Computed values

| Crystal | Space group | Method | CIELAB lightness L* | Redness (a*) | CIELAB b* (+ yellow, − blue) | C* value in CIELAB color space |
|---|---|---|---|---|---|---|
| La4Pt3Ga16 | P4/mmm, tetragonal | DFT (r2SCAN) | 82 | 0.00 | 1 | 2 |
| BaMg6Bi4 | I4/mmm | r2SCAN+rVV10 | 73 | 3 | 3 | 5 |
| LuAgPb | P-62m, hexagonal | DFT (r2SCAN) | 78 | -2 | -2 | 2 |
| Sc6Co2Si | Immm | DFT (r2SCAN) | 78 | 1 | 0.00 | 1 |
| SnBi | P4/nmm | r2SCAN+rVV10 | 83 | 2 | -3 | 4 |
| Sc6Cu5Si | Cmmm, orthorhombic | DFT (r2SCAN) | 70 | 3 | 5 | 6 |
| dichromium phosphide (Cr2P) | P-62m, hexagonal | DFT (r2SCAN) | 74 | -3 | 0.00 | 3 |
| Ca2Au7Sn | P-4m2, tetragonal | DFT (r2SCAN) | 81 | 1 | 15 | 15 |